Simulation summary

| Formula | Space group | Functional | Electron-phonon coupling constant λ | Electrons' mean free path at 300 K [nm] |
|---|---|---|---|---|
| B2 ScAg | Pm-3m | PBEsol | 0.389 | 4.937 |